Q: What does r2SCAN give for V<sub>3</sub>CP (Cmcm)?
A: The conventional cell volume is 223.6 Å³ and the number of atoms in the cell is 20.

Task: estimate the r2SCAN result for Ni<sub>2</sub>SbPO<sub>8</sub> (Imm2).
Answer: volume of the unit cell 225.6 Å³ and number of atoms in the cell 24

Q: What does LDA give for Bi<sub>3</sub>Al<sub>4</sub>Ni<sub>8</sub>Sb (Cm)?
A: The volume of the conventional unit cell (Z = 2) is 469.7 Å³.

Q: What does r2SCAN give for OsZr<sub>4</sub> (P-1)?
A: The conventional cell volume is 104.1 Å³, the number of atoms in the cell is 5 and the volume per atom is 20.82 Å³.

Q: What does LDA give for Ag<sub>3</sub>In<sub>2</sub>Ge<sub>2</sub> (C2/m) (remark: doubtful: it relaxed to a cell whose proportions differ from the given one's by over 8%)?
A: The cell volume V (Z = 2) is 262.9 Å³.

Task: estimate the PBE+U result for Mn<sub>5</sub>Sr<sub>2</sub>Ba<sub>3</sub>O<sub>14</sub> (P-3m1).
Answer: conventional cell volume (24 atoms) 343.2 Å³

Q: What does r2SCAN give for Ba2PdIn3 (Cm)?
A: The unit cell volume (12 atoms) is 372.2 Å³.

Q: What does r2SCAN give for FeBeB (Pnma)?
A: The unit cell volume is 90.36 Å³, the number of formula units Z is 4 and the volume per atom is 7.530 Å³.